a learned potential, on slabs that it relaxed and DFT didn't gives Ta2Ga (I4/mcm) a Wulff-averaged surface energy from slabs optimized by a machine learning interatomic potential without DFT relaxation of 2.81 J/m2, an area fraction of the dominant facet family in the Wulff shape (MLIP-relaxed slabs, no DFT relaxation) of 29 %, an equilibrium morphology flatness from MLFF-optimised slabs without DFT re-optimisation of 1.07, an equilibrium crystal shape (ECS) elongation from MLFF-relaxed slabs without DFT relaxation of 1 and an equilibrium morphology sphericity (slabs optimised by ML potential, not by DFT) of 0.98.
a learned potential, on slabs that it relaxed and DFT didn't predicts that FeOF (Pbam) has a Wulff-averaged surface energy from slabs optimized by a machine learning interatomic potential without DFT relaxation of 0.98 J/m2, an area fraction of the dominant facet family in the Wulff shape (MLIP-relaxed slabs, no DFT relaxation) of 40 %, an equilibrium morphology flatness from MLFF-optimised slabs without DFT re-optimisation of 1.6, an equilibrium crystal shape (ECS) elongation from MLFF-relaxed slabs without DFT relaxation of 1.22 and an equilibrium morphology sphericity (slabs optimised by ML potential, not by DFT) of 0.88.